Simulation summary

- CoNi2PdN [P4/mmm, tetragonal]: r2SCAN meta-GGA shear modulus 80.2 GPa, Young's modulus 214 GPa, Poisson ratio 0.34, density 9.14 g/cm³, hydrostatic bulk modulus 218 GPa, universal anisotropy index 0.26
- BaRuAl3 [Pm-3m, cubic]: r2SCAN meta-GGA electrons per atom (filled shells, Ba 5p) 5.9, band centre from the Fermi level (filled shells, Ba 5p) -13.83 eV, electrons per atom (filled shells, Ru 4d) 7.7, band centre from the Fermi level (filled shells, Ru 4d) -3.12 eV, electrons per atom (filled shells, Al 3p) 2.1, band centre from the Fermi level (filled shells, Al 3p) -2.80 eV
- Ti2Ni2RhPtAl2 [P-4m2, tetragonal]: r2SCAN meta-GGA mean Bader charge (Ti) 1.50 e, mean Bader charge (Ni) -0.83 e, mean Bader charge (Rh) -2.27 e, mean Bader charge (Pt) -2.55 e, mean Bader charge (Al) 1.75 e
- NpP [Fm-3m, cubic], (100) surface, top layer NpP, then NpP: r2SCAN meta-GGA moment within spheres of topmost atoms (Np) 3.58 μB
- CaIr2Si [I41/amd]: r2SCAN meta-GGA net spin moment (with spin-orbit coupling) 0.10 μB per formula unit
- interface between Al (111) and GaN (11−20): r²SCAN+rVV10 spacing 2.15 Å
- Y3ScZn8 [R3m]: r2SCAN meta-GGA electrons per atom (filled shells, Y 4d) 2.7, band centre from the Fermi level (filled shells, Y 4d) -1.95 eV, electrons per atom (filled shells, Sc 3d) 2.1, band centre from the Fermi level (filled shells, Sc 3d) -1.41 eV, electrons per atom (filled shells, Zn 3d) 10, band centre from the Fermi level (filled shells, Zn 3d) -7.39 eV
- LaSeCl [F-43m, cubic]: HSE06 hybrid DFT volume 28.7 Å³/atom